Simulation summary

## TiTaWC3 (I4mm)
PET-OMat-S (machine-learned potential) results
V/N: 11 Å³ per atom